Computed values

formula; symmetry; system; method; remark; result
MgCr3(SO4)3(SeO4)3; No. 1; -; r2SCAN+U; -; "mean Bader basin volume (Mg) 4.7 Å³; mean Bader basin volume (Cr) 7.4 Å³; mean Bader basin volume (Se) 8.1 Å³; mean Bader basin volume (S) 3.4 Å³; mean Bader basin volume (O) 15.3 Å³"
PbGe2I6; No. 166; -; HSE06; -; "assured density-of-states mass of the holes in HSE06 0.90 mₑ; mean hole mass within the layers in HSE06 0.942 mₑ"
Li2TlPSe4; No. 121; -; r2SCAN+rVV10; -; "field gradient Vzz (Li) 0.128 ×10²¹ V/m²; field gradient's asymmetry (Li) 0.00; quadrupole coupling size (Li) 0.124 MHz; highest NQR line (Li) 0.062 MHz; field gradient Vzz (Tl) 1.31 ×10²¹ V/m²; field gradient's asymmetry (Tl) 0.00"
NiSi3P4; No. 121; electrons; r2SCAN + spin-orbit coupling; The undoped crystal's own electrons and holes change the coefficient by 10 μV/K or more up to 10¹⁹ per cm³ at 600 K and up to 10²⁰ at 900 K, and the second set's often at heavier doping and lower temperature too. Those values hang on the gap, and on giving electrons and holes the same relaxation time. r2SCAN usually makes a gap too narrow. HSE06 gives these bands a gap of 0.90 eV; "Seebeck coefficient at 900 K (doping 1e+18 per cm³) -3 μV/K; Seebeck coefficient at 900 K (doping 1e+19 per cm³) -119 μV/K; Seebeck coefficient at 900 K (doping 1e+20 per cm³) -287 μV/K; Seebeck coefficient at 900 K (doping 1e+21 per cm³) -140 μV/K"
I-42d CdSnP2(100) on I-42d MgSiAs2(001); -; -; r2SCAN+rVV10; -; shortest distance across 2.21 Å
CsCuICl6; No. 1; -; r2SCAN+rVV10; -; calculated band gap 1.11 eV
Im-3m W(100) on Fm-3m HfN(100), fit 2; -; -; r2SCAN+rVV10; -; "work of separation 3.23 J/m²; shortest distance across 2.47 Å; contact potential 2.01 eV"
GaAl3BP5; No. 160; biaxially strained by +0.5% in the (10-10) plane; PBEsol; -; calculated band gap 0.93 eV